Computed values

1. NbVFe (Imma), +2.4% biaxial strain in the (010) plane, other dimensions held: BLYP net magnetization 0.26 μ_B/atom
2. LiSr₃PtO₆ (R3̄c): DFT (r2SCAN) net magnetization 0.09 μ_B/atom
3. Tl₂AgCrBr₆ (P2₁/c): r²SCAN+U+rVV10 net magnetization 0.00 μ_B/atom
4. Pt₂Fe₅Pd (Imm2), at the lattice parameters of Mn₂Fe₅Pd: DFT (r2SCAN) net magnetization 1.77 μ_B/atom
5. Tb2Cu2Cd (Cmmm): DFT (r2SCAN) (remark: 4f moments left out) net magnetization 0.00 μ_B/atom
6. KHgSnNb₃S₆ (P6₃): r²SCAN+rVV10 net magnetization 0.00 μ_B/atom
7. SrPtSb₂ (Cmcm): r²SCAN+rVV10 net magnetization 0.00 μ_B/atom
8. cubic NiSe₂: DFT (PBEsol) net magnetization 0.00 μ_B/atom